1. amorphous Al0.85Sc0.15OxNy (N/(N+O) = 0.5): r2SCAN+rVV10 (remark: a learned potential made the glass) Cahill–Pohl κ_min at 300 K 1.4 W/mK, Cahill–Pohl κ_min in the high-temperature limit 2.0 W/mK, vL 8.58 km/s, shear sound velocity 4.76 km/s
2. CaAu2F12 (space group C2): r2SCAN+rVV10 elastic tensor component C44 8.0 GPa, elastic tensor component C55 12.4 GPa, elastic tensor component C66 6.6 GPa, elastic tensor component C15 3.5 GPa, elastic tensor component C25 -4.5 GPa, elastic tensor component C35 -2.2 GPa
3. amorphous B42N19O9Si30 (mass density 2.638 g cm⁻³): r2SCAN+rVV10 (remark: a learned potential made the glass; this method failed its lab check; its conductivities tend to be low) 600 K thermal conductivity by the Allen-Feldman (AF) method 1.21 W/mK
4. FeGe4P4 (space group P1): r²SCAN powder d_eff 93.9 pm/V, d_max for E(2ω) ∥ E(ω) 178 pm/V, Miller coefficient 0.025 pm/V
5. Rb3SF (space group #127): r2SCAN+rVV10 theoretical Eg (direct) 2.76 eV
6. NaScAs2O7 (space group #5): r²SCAN F_vib(50 K) 73 meV/atom, F_vib(100 K) 71 meV/atom, F_vib(200 K) 61 meV/atom, F_vib(298 K) 44 meV/atom, F_vib(600 K) -44 meV/atom, F_vib(1000 K) -214 meV/atom
7. CaNiGa6 (space group P4/mmm): HSE06 density of electronic states g(E) within roughly 0.2 eV on either side of the Fermi level 0.254 states/eV per atom, VRH shear modulus G 35.43 GPa, VRH-averaged elastic modulus E 91.72 GPa, C11 133.5 GPa, C12 27.63 GPa, C13 53.14 GPa
8. Mg3Pd2Ag3 (space group #189): r²SCAN elastic tensor component C11 136 GPa, elastic tensor component C12 79.3 GPa, elastic tensor component C13 63.4 GPa, elastic tensor component C33 102 GPa, elastic tensor component C44 32.9 GPa
9. MgAg2Ga6 (space group #191): r²SCAN D(EF) 0.35 per eV per atom
10. CsSb4O6Cl (space group #191): HSE06 theoretical Eg (direct) 4.03 eV, theoretical electronic band gap Eg with SOC included 3.93 eV, theoretical lowest direct bandgap including spin-orbit interaction 4.04 eV
11. pyrochlore scandium pyrogermanate, gap: G0W0: derived from HSE06, and from the Bethe-Salpeter equation (on r2SCAN's bands, from G0W0's gap), with any spin-orbit correction first bright exciton energy with spin-orbit correction 5.84 eV
12. Y3Zr3NbN8 (space group #166): r²SCAN formation energy -1.8 eV atom⁻¹
13. Cs2TcI2Br4 (space group #139): r2SCAN+rVV10 Tc spin moment magnitude (with SOC) 2.21 Bohr magnetons
14. TaCr2 (space group #227): r²SCAN electron-phonon coupling strength 0.77, partial λ of the lowest three phonon branches relative to λ_tot 21 %, superconducting transition temperature 7.9 K, anisotropic Tc 7.7 K, critical temperature Tc estimated with McMillan's equation 8.5 K, Allen–Dynes Tc 8.8 K
15. Mg2Ga2SeS4 (space group #164), at 300 K: r2SCAN+rVV10 3rd-order/2nd-order force ratio in percent for thermal displacements with classical statistics 19, 4ph percentage of the scattering rate of heat-carrying modes 6, coherence contribution to lattice thermal conductivity in percent 2
16. Cd5HgSe4Te2 (space group #156): r²SCAN lowest zone-center optical phonon frequency (negative if imaginary) 16.57 cm-1